vanadium oxytrifluoride (space group P21/c, #14)
functional: r2SCAN+rVV10
distance to the convex hull: 15 meV/atom
cohesive energy: 4.96 eV atom⁻¹
theoretical density: 3.23 g/cc
expt.: VOF3 (phase not stated): density = 2.459 g/cm³ (293 K, pycnometry)

InGa7Sb8 (indium gallium antimonide) (space group F-43m, #216)
functional: r2SCAN+rVV10
distance to the convex hull: 10 meV/atom
cohesive energy: 3.08 eV atom⁻¹
theoretical density: 5.61 g/cc
ΔE_f with SOC: -0.195 eV atom⁻¹

PaHI6 (space group C2/m, #12)
functional: r2SCAN+rVV10
distance to the convex hull: 17 meV/atom
cohesive energy: 3.00 eV atom⁻¹
theoretical density: 5.16 g/cc
ΔE_f with SOC: -0.763 eV atom⁻¹

BaFeNpO5 (barium iron neptunium oxide) (space group C2/c, #15)
functional: r2SCAN+U
distance to the convex hull: 127 meV/atom
theoretical density: 6.58 g/cc

RaVSe3 (radium vanadium selenide) (space group Cmc21, #36)
functional: r2SCAN+rVV10
distance to the convex hull: 0.0 meV/atom
cohesive energy: 4.42 eV atom⁻¹
theoretical density: 6.56 g/cc
ΔE_f with SOC: -1.472 eV atom⁻¹

Li2Cd3Br8 (lithium cadmium bromide) (space group C2/m, #12)
functional: r2SCAN+rVV10
distance to the convex hull: 28 meV/atom
cohesive energy: 2.70 eV atom⁻¹
theoretical density: 4.62 g/cc

C6H13InO3 (space group P1)
functional: r2SCAN+rVV10
distance to the convex hull: 198 meV/atom
cohesive energy: 4.19 eV atom⁻¹
theoretical density: 1.88 g/cc

RbPbPmCl6 (rubidium lead promethium chloride) (space group P-31c, #163)
functional: r2SCAN+rVV10
remark: 4f levels left out
distance to the convex hull: 75 meV/atom
theoretical density: 3.48 g/cc

C5H6N3Br (space group P-1, #2)
functional: r2SCAN+rVV10
distance to the convex hull: 280 meV/atom
cohesive energy: 4.60 eV atom⁻¹
theoretical density: 1.94 g/cc

NiSn2F6 (nickel tin fluoride) (space group P-3, #147)
functional: r2SCAN+U+rVV10
distance to the convex hull: 95 meV/atom
theoretical density: 5.44 g/cc
ΔE_f with SOC: -2.279 eV atom⁻¹

Sr2AgCuF8 (strontium silver copper fluoride) (space group P-1, #2)
functional: r2SCAN+U
distance to the convex hull: 33 meV/atom
theoretical density: 4.58 g/cc

C15H9Br3N2O2 (space group P1)
functional: r2SCAN+rVV10
distance to the convex hull: 297 meV/atom
cohesive energy: 5.14 eV atom⁻¹
theoretical density: 2.14 g/cc